Computed values

crystal & space group & case & theory & result \\
\hline
Cd$_4$BeSeTe$_4$ & #160 & - & PET-OMat-S (machine-learned potential) & lowest optical phonon at the zone centre (negative if imaginary) 21.91 cm⁻¹ \\
Rb$_2$MgCdAs$_2$ & #115 & - & DFT-PBEsol & lowest optical phonon at the zone centre (negative if imaginary) 68.48 cm⁻¹ \\
ScMo$_5$ & #12 & at 3 GPa & MACE-MPA-0 (machine-learned potential) & lowest optical phonon at the zone centre (negative if imaginary) 126.2 cm⁻¹ \\
Ba$_2$IrAgC & #123 & - & DFT-PBEsol & lowest optical phonon at the zone centre (negative if imaginary) 19.20 cm⁻¹ \\
rubidium azide (RbN$_3$) & #166 & - & PET-MAD-S 1.6 (machine-learned potential) & lowest optical phonon at the zone centre (negative if imaginary) 121.3 cm⁻¹ \\
SnSeS4 & P2/m & - & optB88-vdW & lowest optical phonon at the zone centre (negative if imaginary) 71.68 cm⁻¹ \\
Ca2SF2 & P-3m1 & +1.5% shear strain between [0001] and [1-100] & DFT-PBEsol & lowest optical phonon at the zone centre (negative if imaginary) 153.0 cm⁻¹; mean electronic relative permittivity 3.450; long-wavelength refractive index (mean over directions) 1.857 \\
Ca$_2$Mn$_4$PbGe$_3$ & #38 & on the lattice of Ba2Mn4PbGe3 & DFT-PBEsol & lowest optical phonon at the zone centre (negative if imaginary) 54.54 cm⁻¹ \\
Co$_2$NiSi$_3$P$_6$ & #5 & - & DFT (r2SCAN) & lowest optical phonon at the zone centre (negative if imaginary) 70.64 cm⁻¹ \\
Ba2HfSe4 & I4/mmm & - & DFT (r2SCAN) & lowest optical phonon at the zone centre (negative if imaginary) 37.14 cm⁻¹ \\
Ba$_5$Sb$_2$OTe & #123 & on the lattice of Ba5Sb2OSe & MACE-MPA-0 (machine-learned potential) & lowest optical phonon at the zone centre (negative if imaginary) 28.85 cm⁻¹ \\
Ti$_2$ZnSn & #123 & - & DFT-PBEsol & lowest optical phonon at the zone centre (negative if imaginary) 102.2 cm⁻¹; resistivity from phonons at 300 K (in the basal plane) 35.14 μΩ cm; resistivity from phonons at 300 K (along c) 59.47 μΩ cm; electron-phonon coupling constant λ 0.467; electrons' mean free path at 300 K 3.127 nm \\
Cs$_4$Br$_3$I & #65 & on the lattice of Fr4Br3I & DFT (r2SCAN) & lowest optical phonon at the zone centre (negative if imaginary) 24.59 cm⁻¹; mean electronic relative permittivity 2.410; long-wavelength refractive index (mean over directions) 1.552 \\
In$_3$GaN$_3$Sb & #6 & - & PET-MAD-S 1.6 (machine-learned potential) & lowest optical phonon at the zone centre (negative if imaginary) 61.47 cm⁻¹ \\
Cu$_2$ZnSiS$_2$Te$_2$ & #5 & -1.5% biaxial strain in the (001) plane & PET-MAD-S 1.6 (machine-learned potential) & lowest optical phonon at the zone centre (negative if imaginary) 69.61 cm⁻¹ \\
Ga2AlAs3 & P31m & - & PET-OMat-S (machine-learned potential) & lowest optical phonon at the zone centre (negative if imaginary) 59.13 cm⁻¹; mean lattice thermal conductivity at 300 K 25.07 W/(m K); lattice thermal conductivity across the c axis at 300 K 25.32 W/(m K); lattice thermal conductivity along the c axis at 300 K 24.59 W/(m K); mean lattice thermal conductivity at 300 K with a single isotope of each element 25.42 W/(m K) \\